Crystal, Symmetry, Functional, Result
orthorhombic YScMnNiIr, Pmmm, r2SCAN, theoretical density 7.90 g/cc; decomposition energy ΔEd (compound minus competing phases) 91 meV atom⁻¹; cohesive energy per atom 5.17 eV atom⁻¹; DOS at EF 0.72 per eV per atom
hexagonal CaCuGe, P6₃/mmc, r2SCAN, (ρλ)_max (worst transport axis) 20.0 ×10⁻¹⁶ Ω m²; current spin polarization -19 %
trigonal YScCu₂Ge₂, P-3m1, r2SCAN, "absorption cross section per particle volume (C_abs/V) for a small sphere immersed in water, 400 to 700 nm 18 μm²/μm³; absorption cross section per particle volume (C_abs/V) for a small sphere immersed in water, 700 to 1350 nm 4.8 μm²/μm³"
monoclinic Ca₂Ir₂Sn₂B, C2/m, r2SCAN, interband part of Im ε(ω) at a photon energy of 0.5 eV 19; interband part of Im ε(ω) at a photon energy of 0.75 eV 26; interband part of Im ε(ω) at a photon energy of 1 eV 20; interband part of Im ε(ω) at a photon energy of 1.25 eV 20; interband part of Im ε(ω) at a photon energy of 1.5 eV 16; interband part of Im ε(ω) at a photon energy of 2 eV 14